Compound; Symmetry; Theory; Remark; Result
rhombohedral Cu2Te3; R-3m; HSE06+D3(BJ); -; "cell volume V (hexagonal axes) 312.6 Å³; number of atoms in the cell 15"
trigonal SnGe6Si; P3m1; PET-MAD-S 1.6 (machine-learned potential); -; cell volume V (8 atoms) 192.5 Å³
trigonal HfTaGaC; P-3m1; OFR2; -; cell volume V (Z = 2) 119.7 Å³
Ni5Al2In; Cmmm; MACE-MPA-0 (machine-learned potential); -; "cell volume V 201.7 Å³; number of atoms in the cell 16; volume per atom 12.61 Å³"
trigonal ScAl2Si2; P-3m1; PBEsol; -; "cell volume V 90.69 Å³; number of formula units Z 1"
Al5InP2As3Sb; Pmm2; PET-OMAD-S (machine-learned potential); -; cell volume V (Z = 1) 284.8 Å³
zirconium tin carbide MAX phase; P6_3/mmc; HSE06+D3; -; "cell volume V (Z = 2) 136.8 Å³; volume per atom 17.10 Å³"
rhombohedral LaSc3O6; R-3; LDA; -; "cell volume V (hexagonal axes, Z = 3) 400.9 Å³; volume per atom 13.36 Å³"
orthorhombic Sr2Si5N8; Pmn2_1; revTPSS; -; cell volume V (Z = 2) 366.6 Å³
monoclinic Ta5Au; C2/m; PET-OMAD-S (machine-learned potential); -; "cell volume V 210.1 Å³; number of formula units Z 2"
rhombohedral CaVO2; R-3m; r2SCAN+U+rVV10; -; "cell volume V (hexagonal axes, 12 atoms) 137.9 Å³; volume per atom 11.49 Å³"
β-gallium selenide; P6_3/mmc; HSE06+D3; -; "cell volume V 201.3 Å³; number of formula units Z 4"
triclinic SrCaPtCuAl4; P1; PBEsol; -; "cell volume V 485.2 Å³; number of formula units Z 3; volume per atom 20.22 Å³"
monoclinic Sc5ZrP6; C2/m; r²SCAN; -; "cell volume V (24 atoms) 448.6 Å³; volume per atom 18.69 Å³"
rhombohedral InSnTe; R-3m; r2SCAN+rVV10; -; "cell volume V (hexagonal axes) 645.1 Å³; number of atoms in the cell 18; volume per atom 35.84 Å³"
rhombohedral CdZn3S4; R3m; PET-OMAD-S+D3(BJ) (machine-learned potential); -; "cell volume V (hexagonal axes) 478.5 Å³; number of atoms in the cell 24"
monoclinic LiAg3V4O12; Cm; PBE+U; -; cell volume V (40 atoms) 506.0 Å³
cubic Ba2MnReO6; Fm-3m; r2SCAN+U; -; "cell volume V (Z = 4) 548.0 Å³; volume per atom 13.70 Å³"
cubic LiScNiSi; F-43m; BLYP; -; cell volume V (Z = 4) 219.8 Å³
orthorhombic ZrTiC2; Pmmn; MACE-MPA-0 (machine-learned potential); -; "cell volume V 94.68 Å³; number of atoms in the cell 8"
trigonal LaHfSbO6; P312; r²SCAN; -; cell volume V (9 atoms) 129.9 Å³
rhombohedral Bi2MnTiO6; R3; r2SCAN+U; -; "cell volume V (hexagonal axes, Z = 3) 395.4 Å³; volume per atom 13.18 Å³"
tetragonal Sr2Ir3AgSn4; P-4m2; r²SCAN; -; "cell volume V (10 atoms) 229.8 Å³; volume per atom 22.98 Å³"
tetragonal Y2AsPO8; I-4m2; PBE; -; "cell volume V 310.1 Å³; number of formula units Z 2"
trigonal LaAgCdP2; P3m1; PBEsol; -; cell volume V (Z = 1) 108.0 Å³
orthorhombic bismuth selenoiodide; Pnma; vdW-DF2; -; "cell volume V 465.5 Å³; number of formula units Z 4; volume per atom 38.79 Å³"
orthorhombic Na3LiF4; Cmmm; r²SCAN; -; "cell volume V 178.4 Å³; number of formula units Z 2"
orthorhombic EuAg5In; Pnma; r²SCAN; -; cell volume V (Z = 4) 585.2 Å³
tetragonal Sr4As2O; I4/mmm; revPBE; -; cell volume V (14 atoms) 403.5 Å³
CsMgSbCl6; P312; PET-OMat-S (machine-learned potential); -; "cell volume V (9 atoms) 316.2 Å³; volume per atom 35.13 Å³"
monoclinic Hf2SnSe6; C2/m; rev-vdW-DF2; -; cell volume V (18 atoms) 471.2 Å³
monoclinic Co2Cu4Al; C2/m; EAM (force field); doubtful: it relaxed to a cell whose proportions differ from the given one's by over 8%; "cell volume V 171.8 Å³; number of formula units Z 2"